| compound | symmetry | theory | reflectivity at 58.4 nm (TDDFT) [%] | reflectivity at 30.4 nm (TDDFT) [%] | absorption length at 58.4 nm (TDDFT) [nm] | absorption length at 30.4 nm (TDDFT) [nm] |
|---|---|---|---|---|---|---|
| monoclinic Ir₂BrCl₅ | Cm, monoclinic | r2SCAN meta-GGA | 12.3 | 0.52 | 9.0 | 54.2 |